First-principles data

According to r2SCAN+rVV10, K2Cu(CO3)2 in Fdd2, orthorhombic has a net moment per formula unit of 1.00 μB.
At the DFT (LDA) level, Cu2NiCo in P4/mmm, tetragonal (remark: another spin order may be lower) shows a magnetic moment per formula unit of 1.96 μB.
According to DFT (r2SCAN), Co5Si2 in R-3m, rhombohedral has a magnetic moment of 6.48 μB/formula unit.
At the DFT (r2SCAN) level, Zr5Cu16Zn3 in P-43m, cubic shows a magnetic moment of 3.33 μB/formula unit.
According to DFT (r2SCAN), Mn3Al2Sn in P4/mmm (remark: the magnetic order is undecided) has a total magnetic moment of 0.00 μB/formula unit.
At the DFT (r2SCAN) level, Ba3Zn4Ge2 in C2/m, monoclinic shows a total magnetic moment of 0.76 μB/formula unit.
According to DFT (r2SCAN), Ba(N3)2 in R-3m has a total magnetic moment per formula unit of 0.00 μB.
According to r2SCAN+U, Na3Cu2FeO6 in C2/m (remark: the magnetic order is undecided) has a net magnetic moment of 5.00 μB/formula unit.